{"formula": "tetragonal Sc2Rh4CuPtB2", "sg": "I4/mmm, #139", "xc": "DFT (PBEsol)", "remark": "doubtful: the cell and its end members may not have kept one structure", "energy of mixing from ScRh2PtB and ScRh2CuB in the P4/mmm structure [meV/atom]": 13.21}
{"formula": "rhombohedral SrRh12Si6", "sg": "R-3m, #166", "xc": "r2SCAN meta-GGA", "energy of formation [eV/atom]": -0.8}
{"formula": "monoclinic MgSbF5", "sg": "P21/c, #14", "xc": "r2SCAN meta-GGA", "density [g/cm³]": 4.17, "energy above competing phases [meV/atom]": 39, "cohesive energy [eV/atom]": 4.26}
{"formula": "FePdPt2O6", "sg": "Cmmm", "xc": "r2SCAN+U", "gap slope with pressure [meV/GPa]": 15.0, "calculated gap slope with log volume [eV]": -3.24, "calculated least direct gap slope with log volume [eV]": -3.24, "log moment slope with log volume": 0.04, "hydrostatic bulk modulus [GPa]": 215}
{"formula": "Pd5Au2In", "sg": "I4/mmm", "xc": "r2SCAN meta-GGA", "colour CIELAB (L*)": 82, "colour CIELAB (a*)": 0.00, "colour CIELAB (b*)": 4, "colour CIELAB (C*)": 5}
{"formula": "Cu3P4S3I3", "sg": "Pnma", "xc": "HSE06 hybrid DFT", "calculated least direct gap [eV]": 2.50, "calculated band gap with spin-orbit coupling [eV]": 2.37, "calculated least direct gap with spin-orbit coupling [eV]": 2.37}
{"formula": "orthorhombic MoO2", "sg": "Pbcn, #60", "xc": "r2SCAN+U", "largest atomic moment [μB]": 1.19, "magnetisation [T]": 0.67, "size of the spin polarisation at Fermi level [%]": 100, "lead of parallel spins over the best other order [meV per magnetic atom]": 7.1}
{"formula": "tetragonal SrCu2O2", "sg": "I41/amd, #141", "case": "+2% uniaxial strain along [001], other dimensions held", "xc": "r2SCAN+D4", "lowest optical phonon at the zone centre (negative if imaginary) [cm⁻¹]": 57.99, "mean electronic relative permittivity": 5.501, "long-wavelength refractive index (mean over directions)": 2.345, "birefringence (extraordinary less ordinary index)": -0.085}
{"formula": "a-Nb0.35Ta0.07Te0.58O2.21", "xc": "r2SCAN+rVV10", "remark": "a learned potential made the glass", "density [g/cm³]": 5.38}
{"formula": "cubic Ce6Mg23C", "sg": "Fm-3m, #225", "xc": "r2SCAN meta-GGA", "states at the Fermi level per eV per atom of its element (Ce 5d)": 1.19, "states at the Fermi level per eV per atom of its element (Ce 4f)": 0.43, "states at the Fermi level per eV per atom of its element (C 2p)": 0.085}
{"formula": "stannite-type CuZn2GaS4", "case": "at 600 K", "xc": "r2SCAN meta-GGA", "cubic forces at classical thermal displacements percent of harmonic": 28, "four phonon percent of heat carrying phonons scattering": 25, "tunnelling percent of conductivity": 4}
{"formula": "tetragonal CaMg4Ag5", "sg": "P4/mmm, #123", "xc": "r2SCAN meta-GGA", "electrons per atom (filled shells, Ag 4d)": 9.9, "band centre from the Fermi level (filled shells, Ag 4d) [eV]": -5.27}
{"formula": "tetragonal ordered Cs0.6Na0.4Cl0.6I0.2Br0.2", "sg": "I-4m2, #119", "xc": "PET-MAD-S 1.6 (machine-learned potential)", "volume [Å³/atom]": 41}
{"formula": "tetragonal BaSr4Cu2N4", "sg": "P4/ncc, #130", "xc": "r2SCAN meta-GGA", "quadrupole coupling size (Sr) [MHz]": 72.1, "highest NQR line (Sr) [MHz]": 11.8, "field gradient Vzz (Cu) [×10²¹ V/m²]": -13.0, "field gradient's asymmetry (Cu)": 0.10, "quadrupole coupling size (Cu) [MHz]": 69.1, "highest NQR line (Cu) [MHz]": 34.6}
{"formula": "Sr-ended SrHfO3 (101) (orthorhombic perovskite structure)–Au (111) interface", "xc": "r2SCAN+rVV10", "remark": "this method failed a lab check: a work of adhesion's change between two substrates", "work of separation [J/m²]": 0.84, "work of adhesion (at most twice the metal's surface energy) [J/m²]": 0.84, "contact angle [degrees]": 108}
{"formula": "CeNi3B2", "sg": "P6/mmm", "xc": "WC", "density of states within about 0.2 eV of the Fermi level [states/eV per atom]": 1.370}